| compound | space group | system | measured | functional | remark | result |
|---|---|---|---|---|---|---|
| K2Tl3Cl5 | #12 | - | - | r2SCAN+SOC | - | valence-band spin splitting 0.00 meV; valence-band spin-splitting coefficient α 0.00 eV Å; spin splitting ΔCB 0.00 meV; spin-splitting coefficient α for conduction electrons 0.00 eV Å |
| KNa4FeO4 | #61 | - | - | r2SCAN+U shifted to the HSE06 gap | - | zero-frequency electronic refractive index 1.69; electronic part of the relative permittivity (εel) 2.86; RI at 589 nm 1.74; double refraction at long wavelengths 0.018; Δn(589 nm) 0.021; Vd 20 |
| TcSCl3 | P1 | - | - | r2SCAN+rVV10 | - | average Bader volume of Tc 13.0 Å3; average Bader volume of S 25.1 Å3; average Bader volume of Cl 28.0 Å3 |
| Zn2Cd2S3Se | #25 | - | - | HSE06 | - | cell volume per atom 23.4 Å3/atom |
| B1 cadmium selenide | - | +1.2% biaxial strain in the (110) plane | unstrained CdSe (phase not stated): band gap = 1.83 eV (4.2 K) | PBEsol+SOC | - | calculated Eg 0.00 eV |
| NbRhSn half-Heusler | - | +1.5% uniaxial strain along [111], other dimensions held | - | r2SCANh | - | calculated Eg 1.35 eV |
| MoAl5/Si (111) | - | - | - | r2SCAN with HSE06 band edges | this method failed its lab check | electron Schottky barrier 0.55 eV; hole Schottky barrier 0.57 eV |
| Heusler MnCo2Si | - | As substitutional on Mn, 1 in 8 | - | HSE12s | - | D(E) averaged from about 0.4 eV below to about 0.4 eV above EF 0.466 states/eV per atom; spin polarization near the Fermi level -46.96 %; cell spin magnetic moment 45.8 μ_B; largest single-site spin moment (m_max) 3.802 μ_B |
| SrSn(PO4)2 | C2/m | - | SrSn(PO4)2 (C2/c): density = 4.146 g/cm³ (single crystal, 298 K, X-ray density, single-crystal X-ray diffraction) | r2SCAN | - | convex hull distance ΔE_hull 0.0 meV per atom; cohesive energy of the solid 5.46 eV per atom; crystal density 4.12 g/cm3; ΔHf (incl. SOC) -2.574 eV per atom |
| (01-12) AuCrS2 surface | #166 | S-terminated, with AuCr beneath, from the bulk band edges | - | r2SCAN | - | E_vac − E_VBM 5.77 eV |
| Ru6Al5Si | #65 | - | - | SevenNet-l3i5 (machine-learned potential) | - | lowest zone-center optical phonon frequency (negative if imaginary) 94.53 cm^-1 |
| PdBi3 | #62 | - | - | r2SCAN+rVV10 | - | magnetic moment per atom 0.00 Bohr magnetons per atom |
| Rb2LiFeMo3O12 | #62 | - | - | HSE06 | - | size of the largest magnetic moment inside any iron atomic sphere 4.05 μ_B |
| Na3Ca2TaO6 | #70 | n-type carriers | - | HSE06+SOC | - | Seebeck coefficient S at T = 900 K and doping concentration 1e+18 cm⁻³ -728 uV/K; Seebeck coefficient S at T = 900 K and doping concentration 1e+19 cm⁻³ -530 uV/K; Seebeck coefficient S at T = 900 K and doping concentration 1e+20 cm⁻³ -334 uV/K; Seebeck coefficient S at T = 900 K and doping concentration 1e+21 cm⁻³ -155 uV/K |
| VSbF5 | C2/c | - | - | r2SCAN+U | - | conduction-band effective mass 2.60 m₀ |
| (1 1 0) ZrTa3N4 surface | #221 | - | - | PBEsol | perhaps lowered by a distortion | surface formation energy 2.05 J/m2 |
| (0 0 1) Ba3S4I2 surface | #15 | terminated by a half layer of S, with I, S, 3 Ba, S, I and 2 S beneath, from the bulk band edges | - | r2SCAN+rVV10 | - | surface EA 3.46 eV |
| Zr4Al | #87 | - | - | r2SCAN | - | resistivity–mean free path product along the worst axis 14.5 ×10⁻¹⁶ Ω m² |
| Sc2Co2In | #65 | - | - | r2SCAN | - | color coordinate L* 76; a* (CIELAB colour) 0.00; b* value -1; CIELAB chroma C* 1 |
| strontium tantalum oxynitride | #9 | at 600 K | - | r2SCAN | - | phonon frequency at 50% of cumulative κ_lat (grain size 100 nm) 138 cm^-1; phonon frequency at 90% of cumulative κ_lat (grain size 100 nm) 609 cm^-1 |
| BaNiSn2Ge | I4mm | - | - | r2SCAN | - | occupation n_5p per Sn atom 2.8; EF-referenced center of mass of the occupied Sn 5p partial DOS -3.04 eV; occupation n_4s per Ge atom 1.6; EF-referenced center of mass of the occupied Ge 4s partial DOS -8.28 eV; occupation n_4p per Ge atom 3.1; EF-referenced center of mass of the occupied Ge 4p partial DOS -2.71 eV |
| MoZn3 | #25 | - | - | WC | - | D(E) averaged from about 0.2 eV below to about 0.2 eV above EF 0.383 states/eV per atom; average Fermi velocity 4.301 10⁵ m/s |
| PdPbF6 | #148 | -1% biaxial strain in the (0001) plane | - | G0W0+BSE | - | lowest optically allowed excitonic transition energy 4.548 eV; RI at 589 nm (incl. excitons) 1.850 |
| Pt3C | #164 | - | - | r2SCAN | - | heat of formation 0.12 eV per atom |
| a-O-Zr (33.3 at.% Zr, balance O) | - | I substitutional on O, mean over sites, Fermi level at the valence band's top, against solid I2 and O2 molecules | - | r2SCAN | the same calculation in HSE06 failed its lab check; a learned potential made the glass | ΔHf of the defect, charge state +1 4.24 eV; ΔHf of the defect, charge state 0 7.76 eV; ΔHf of the defect, charge state -1 11.52 eV |
| Sb8Se3S9 | #2 | Se vacancy defect, site 2i at 0.27 0.3 0.29, in the growth that favours it most | - | r2SCAN+rVV10 with HSE06 band edges | further charges may be stable | defect formation energy at the valence band maximum (q = +2) -0.88 eV; defect formation energy at the valence band maximum (q = +1) 0.27 eV; defect formation energy at the valence band maximum (q = 0) 1.08 eV |
| Hf3Cu4Sn2 | #189 | - | - | r2SCAN | - | occupation n_5p per Sn atom 3.2; EF-referenced center of mass of the occupied Sn 5p partial DOS -3.48 eV |
| MoRhP | #62 | - | - | r2SCAN+rVV10 | - | elongation of the crystal's equilibrium form 1.03; flatness of the minimum-surface-energy crystal shape 1.05; largest {hkl} Wulff area fraction 34 %; weighted surface energy γ̄ (Wulff shape) 2.46 J/m2; 5 nm particle formation energy -0.397 eV per atom; sphericity of the Wulff shape 0.95 |
| CaCuAsO4 | Imma | - | - | r2SCAN+SOC | - | σ/τ (undoped, 900 K) 9.6e-05 ×10¹⁸ per Ω m s |
| CuN3 | I41/amd | holes | - | HSE06+SOC | - | maximum power factor per unit relaxation time (PF/τ) at room temperature 7.7 ×10¹⁰ W/(m K² s); maximum power factor per unit relaxation time (PF/τ) at 600 K 22 ×10¹⁰ W/(m K² s); maximum power factor per unit relaxation time (PF/τ) at 900 K 46 ×10¹⁰ W/(m K² s) |
| Sb4Te3 | #166 | - | - | r2SCAN+rVV10 | - | ε2 at 3 eV excluding the intraband (Drude) term 13; ε2 at 5 eV excluding the intraband (Drude) term 3.4 |
| NiIr2Zn8 | #71 | - | - | r2SCAN | - | electric field gradient Vzz at Ni 1.16 ×10²¹ V/m²; Ni quadrupolar asymmetry parameter ηQ 0.43; Ni NQCC (absolute value) 4.53 MHz; highest nuclear quadrupole resonance frequency of nickel 2.34 MHz |